{"compound": "Pb2ScBiO6", "space_group": "Fm-3m", "method": "TM", "ΔEf [eV per atom]": -1.72}
{"compound": "LiSiB₆", "space_group": "#64", "method": "r2SCAN meta-GGA", "remark": "without LO-TO splitting", "highest Γ-point phonon frequency [cm⁻¹]": 991}
{"compound": "Ca₄(CN₂)N₂", "space_group": "#62", "system": "point defect Nᵢ, in the growth that favours it most", "method": "r2SCAN with HSE06 band edges", "formation energy with the Fermi level at midgap [eV]": 1.78}
{"compound": "CaVMoO₆", "space_group": "#9", "method": "r2SCAN+U", "formation energy relative to the convex hull [meV atom⁻¹]": 93, "ρ [g/cm^3]": 4.17}
{"compound": "As₂S₅", "space_group": "#43", "method": "evGW0 from r2SCAN", "minimum direct band gap (evGW0) [eV]": 3.92}
{"compound": "CaNi₄Si₄", "space_group": "#87", "method": "r2SCAN meta-GGA", "absorption cross section per unit volume of a small sphere in water from 400 to 700 nm [μm²/μm³]": 12, "absorption cross section per unit volume of a small sphere in water from 700 to 1350 nm [μm²/μm³]": 2.8}
{"compound": "V₅B₂P", "space_group": "#140", "method": "r2SCAN meta-GGA", "electric field gradient Vzz at B [×10²¹ V/m²]": 0.38, "ηQ(B)": 0.31, "unsigned quadrupole coupling constant (QCC) of B [MHz]": 0.377, "highest B NQR frequency [MHz]": 0.192, "electric field gradient Vzz at P [×10²¹ V/m²]": 2.31, "ηQ(P)": 0.00}
{"compound": "Ba5P2OS", "space_group": "Cmc21", "method": "r2SCAN and r2SCAN+rVV10", "remark": "signs depend on the cell's orientation", "purely electronic Pockels coefficient r13 [pm/V]": 1.98, "purely electronic Pockels coefficient r51 [pm/V]": 2.07, "purely electronic Pockels coefficient r42 [pm/V]": -0.28, "purely electronic Pockels coefficient r33 [pm/V]": -2.73, "purely electronic Pockels coefficient r23 [pm/V]": -0.29}